Simulation summary

crystal & symmetry & functional & remark & result \\
\hline
Ca₂MgBi₂ & Cmc2₁, orthorhombic & r2SCAN+rVV10 & - & unit-cell volume (Z = 4) 620.0 Å³; volume per atom 31.00 Å³ \\
Ru5Al & P-62m & PET-OMat-S (machine-learned potential) & - & unit cell volume (Z = 1) 83.05 Å³ \\
In3As2Sb & P3m1 & PET-OMat-S (machine-learned potential) & - & unit cell volume 383.3 Å³; number of atoms in the cell 12 \\
Cs₂Pb₂Cl₃Br₃ & P4̄m2, tetragonal & MACE-MPA-0 (machine-learned potential) & - & unit cell volume 408.1 Å³; number of formula units Z 1; volume per atom 40.81 Å³ \\
RaMgPH & P3m1, trigonal & hybrid DFT (HSE06) & - & unit cell volume 90.29 Å³; number of formula units Z 1 \\
PdFe & Pm3̄m, cubic & DFT-PBE & not the ground state & cell volume V (Z = 1) 28.36 Å³ \\
Ag₂RhIn & P4/mmm, tetragonal & DFT (r2SCAN) & - & unit cell volume (4 atoms) 67.60 Å³ \\
CoAuSb2 & P-3m1 & DFT (r2SCAN) & - & volume of the unit cell (Z = 1) 79.68 Å³ \\
FeCo₂Ge₄ & C2/m, monoclinic & DFT (r2SCAN) & - & cell volume V 202.7 Å³; number of formula units Z 2 \\
MgZrAs₂Se₆ & P3̄m1, trigonal & r2SCAN+rVV10 & - & volume of the conventional unit cell 1865 Å³; number of formula units Z 8; volume per atom 23.31 Å³ \\
La₆Al₃ZnCd₂ & Cmmm, orthorhombic & hybrid DFT (HSE06) & - & unit cell volume 686.2 Å³; number of atoms in the cell 24 \\
CoSbO₄ & P4̄2₁m, tetragonal & r2SCAN+U & - & unit cell volume (Z = 4) 260.4 Å³ \\
Cd₂Sn₂As₃P & Fmm2, orthorhombic & MS-PBEl & - & volume of the unit cell 896.4 Å³; number of formula units Z 4 \\
NaInO2 & R-3m & SevenNet-0 (machine-learned potential) & - & unit cell volume (hexagonal axes) 155.2 Å³; number of atoms in the cell 12 \\
In₂Ga₂P₃As & R3m, rhombohedral & PET-OMAD-S (machine-learned potential) & - & volume of the conventional unit cell (hexagonal axes) 561.7 Å³; number of formula units Z 3 \\
Zn₁₆AsSe₁₅ & Cm, monoclinic & r2SCANh & - & unit-cell volume (64 atoms) 1453 Å³ \\
In₃GaAl₃As₇ & R3m, rhombohedral & DFT (r2SCAN) & - & conventional cell volume (hexagonal axes) 1057 Å³; number of atoms in the cell 42 \\
HfZn₃ & I4/mmm, tetragonal & PET-OMAD-S (machine-learned potential) & - & unit cell volume (8 atoms) 124.5 Å³ \\
MnZn & Pm3̄m, cubic & DFT-PBE & - & unit cell volume 26.82 Å³; number of atoms in the cell 2 \\
CsLuSTe & R3m, rhombohedral & DFT (r2SCAN) & - & conventional cell volume (hexagonal axes, Z = 3) 392.0 Å³; volume per atom 32.67 Å³ \\
V3Rh & Pm-3n & DFT (r2SCAN) & - & cell volume (8 atoms) 107.0 Å³ \\
CaY₂Pd₄Ga₂ & C2/m, monoclinic & DFT (r2SCAN) & - & unit cell volume (18 atoms) 370.3 Å³ \\
K3Na3Lu8O15 & C2/m & r2SCANh & - & volume of the conventional unit cell 1652 Å³; number of formula units Z 4; volume per atom 14.24 Å³ \\
Y₂RhPt & Amm2, orthorhombic & DFT (r2SCAN) & - & cell volume V (8 atoms) 173.0 Å³; volume per atom 21.62 Å³ \\
Pd₄Ge₃Te₅ & R3, rhombohedral & r2SCAN+rVV10 & - & cell volume (hexagonal axes, 36 atoms) 782.3 Å³; volume per atom 21.73 Å³ \\
CdHgPCl & Pmm2, orthorhombic & DFT-PBE & - & unit cell volume 118.1 Å³; number of atoms in the cell 4; volume per atom 29.53 Å³ \\
Cs₂Rb₂Al₃F₁₃ & P4/mmm, tetragonal & DFT (r2SCAN) & - & unit cell volume (Z = 1) 306.4 Å³ \\
ordered Ga₀.₄Al₀.₆As & I4̄m2, tetragonal & GFN1-xTB (tight binding) & - & cell volume (20 atoms) 451.8 Å³ \\
C₇H₁₆B₉N & Cc, monoclinic & r2SCAN+rVV10 & - & volume of the conventional unit cell (Z = 4) 1137 Å³; volume per atom 8.610 Å³ \\
POBrCl₂ & Pnma, orthorhombic & r2SCAN+rVV10 & - & volume of the conventional unit cell (20 atoms) 490.8 Å³ \\
ordered PbHg₀.₅Zn₀.₅Se₂ & Pm, monoclinic & DFT-PBEsol & - & volume of the conventional unit cell 244.9 Å³; number of atoms in the cell 8 \\
TaZr₂NbSi₄ & Pmmm, orthorhombic & DFT-PBE & - & volume of the unit cell 136.2 Å³; number of formula units Z 1; volume per atom 17.03 Å³ \\